DFT results

TeO3 (space group R-3c), -3% biaxial strain in the (0001) plane by r²SCAN -> E(ε) − E(0) 11.70 meV/atom
sodium yttrium cobalt oxide (NaYCo4O8) (space group F-43m, No. 216), -1% (001) biaxial strain by r²SCAN -> E(ε) − E(0) 0.602 meV/atom, average of the two in-plane principal stresses (tension taken as positive) -0.891 GPa
Zn4As2IBr (space group I-4), +1.6% biaxial strain in the (100) plane by DFT-LDA -> E(ε) − E(0) 2.056 meV/atom, average of the two in-plane principal stresses (tension taken as positive) 0.809 GPa
Cd7ZnSeTe7 (space group R3m, No. 160), -1% (0001) biaxial strain by r²SCAN -> E(ε) − E(0) 1.804 meV/atom, average of the two in-plane principal stresses (tension taken as positive) -0.760 GPa
WSTe (space group R3m, No. 160), under biaxial strain of -1.5% in the (0001) plane, other dimensions fixed by r2SCAN+D3(BJ) -> E(ε) − E(0) 7.338 meV/atom, average of the two in-plane principal stresses (tension taken as positive) -3.698 GPa
Sr2AlO3H (space group I4mm, No. 107), -3% (110) biaxial strain by r2SCAN+rVV10 -> E(ε) − E(0) 20.24 meV/atom, average of the two in-plane principal stresses (tension taken as positive) -8.999 GPa
B2 AuMg (space group Pm-3m, No. 221), +0.75% (001) biaxial strain by HSE12+SOC (remark: doubtful: the k-mesh, or the interpolation on it, may be too coarse) -> E(ε) − E(0) 0.385 meV/atom, average of the two in-plane principal stresses (tension taken as positive) 0.804 GPa
Li5PS (space group P4/mmm, No. 123), uniaxial [001] strain of +1.6% by vdW-DF-cx -> E(ε) − E(0) 0.584 meV/atom, uniaxial stress (tension positive) 0.930 GPa
β-BeO, +4.5% (110) biaxial strain by r2SCAN+D3(BJ) -> E(ε) − E(0) 42.01 meV/atom, average of the two in-plane principal stresses (tension taken as positive) 19.98 GPa
CaGaAlSe2S2 (space group P21, No. 4), -0.8% (010) biaxial strain by r²SCAN -> E(ε) − E(0) 1.136 meV/atom, average of the two in-plane principal stresses (tension taken as positive) -0.933 GPa
InGaSe2Te (space group Cm, No. 8), -1.5% (001) biaxial strain by rVV10 -> E(ε) − E(0) 3.807 meV/atom, average of the two in-plane principal stresses (tension taken as positive) -1.433 GPa
In5NP3As (space group Imm2, No. 44), uniaxial strain ∥ [100]: -3%, transverse dimensions constant by r²SCAN -> E(ε) − E(0) 9.248 meV/atom, uniaxial stress (tension positive) -4.239 GPa